r²SCAN+U predicts that Rb3Li2Mn3O8 (space group C2/m) has a cell volume V of 541.8 Å³ and a number of atoms in the cell of 32.